First-principles data

formula & symmetry & case & theory & result \\
\hline
BiSbSi2Te6 & R3, No. 146 & orbitals: Bi Sb Si Te & r²SCAN+rVV10 & energy of exfoliation 16.6 meV Å⁻²; Bi s-orbital character of the VBM in the freestanding monolayer 2 %; proportion of bismuth p states at the top of the valence band of a free-standing single layer 0.00 %; Sb s-orbital character of the VBM in the freestanding monolayer 10 %; proportion of antimony p states at the top of the valence band of a free-standing single layer 0.00 %; Si s-orbital character of the VBM in the freestanding monolayer 1 % \\
C7H13CoN6 & P21/m, No. 11 & - & r²SCAN+rVV10 & Co-site Vzz 1.20 ×10²¹ V/m²; asymmetry parameter η of the Co EFG tensor 0.66; absolute value of the nuclear quadrupole coupling constant of cobalt 12.2 MHz; highest zero-field quadrupole resonance frequency of the Co nuclei 2.50 MHz \\
La3Na3PaS8 & R-3m, No. 166 & - & r²SCAN+rVV10 shifted to the HSE06 gap & n∞ 2.18; ε∞ 4.75; n at 589 nm 2.24; Δn (long-wavelength limit) 0.167; birefringence (λ = 589 nm) 0.192; lowest photon energy with direct absorption coefficient α_dir ≥ 1 μm⁻¹ 1.87 eV \\
Cr2NPtW & P4/mmm, No. 123 & - & r²SCAN+SOC & density of states within about 0.4 eV of the Fermi energy 0.733 states/eV per atom; max. atomic spin moment ms 2.466 μ_B; highest atom-resolved orbital moment mL in absolute value 0.010 μ_B \\
Ba3OS2 & P-3m1, No. 164 & - & r²SCAN and r²SCAN+rVV10 & highest polar longitudinal optical phonon frequency 331 cm⁻¹ \\
GeLa2Pd5 & I4mm, No. 107 & - & DFT (r2SCAN) & occupation n_5d per La atom 1.9; occupied La 5d band centre relative to EF -2.99 eV; occupation n_4f per La atom 0.2; occupied La 4f band centre relative to EF -2.43 eV; occupation n_4d per Pd atom 9.3; occupied Pd 4d band centre relative to EF -3.10 eV \\
CaRh2Al2 & P4/nmm & - & DFT (r2SCAN) & hyperbolic bandwidth 0.00 eV; average interband ε₂ between 800 and 2500 nm 45 \\
LaNbO4 & Cmc21 & at 300 K & DFT (r2SCAN) & constant-volume heat capacity 2.39 MJ/(m³ K) \\